{"compound": "GaBF4", "space_group": "I-42m", "method": "r²SCAN", "minimum B–F interatomic distance [Å]": 1.40, "minimum Ga–F interatomic distance [Å]": 2.68}
{"compound": "Ca4Al6WO16", "space_group": "I-4", "method": "r²SCAN", "minimum Al–O interatomic distance [Å]": 1.72, "minimum W–O interatomic distance [Å]": 1.78, "minimum Ca–O interatomic distance [Å]": 2.31}
{"compound": "C8H7KO2S", "space_group": "P21/c", "method": "r²SCAN+rVV10", "minimum H–C interatomic distance [Å]": 1.08, "minimum C–O interatomic distance [Å]": 1.24, "nearest-neighbour C–C distance [Å]": 1.39, "minimum C–S interatomic distance [Å]": 1.72, "minimum K–O interatomic distance [Å]": 2.67}
{"compound": "TlHgCl3", "space_group": "Pnma", "method": "r²SCAN+rVV10", "minimum Hg–Cl interatomic distance [Å]": 2.43, "minimum Tl–Cl interatomic distance [Å]": 3.19}
{"compound": "C10H10N4S", "space_group": "P-1", "method": "r²SCAN+rVV10", "minimum H–N interatomic distance [Å]": 1.03, "minimum C–H interatomic distance [Å]": 1.08, "minimum C–N interatomic distance [Å]": 1.28, "nearest-neighbour N–N distance [Å]": 1.36, "nearest-neighbour C–C distance [Å]": 1.38, "minimum C–S interatomic distance [Å]": 1.68}
{"compound": "C5H5ON3", "space_group": "P-1", "method": "r²SCAN+rVV10", "minimum H–N interatomic distance [Å]": 1.01, "minimum C–H interatomic distance [Å]": 1.08, "minimum C–O interatomic distance [Å]": 1.24, "minimum C–N interatomic distance [Å]": 1.33}
{"compound": "Fe2NiAl4", "space_group": "I4/mmm", "method": "r²SCAN", "minimum Fe–Al interatomic distance [Å]": 2.49, "minimum Ni–Al interatomic distance [Å]": 2.49}
{"compound": "Cu5GaAl2", "space_group": "I4/mmm", "method": "r²SCAN", "minimum Cu–Al interatomic distance [Å]": 2.51, "nearest-neighbour Cu–Cu distance [Å]": 2.53, "minimum Cu–Ga interatomic distance [Å]": 2.53}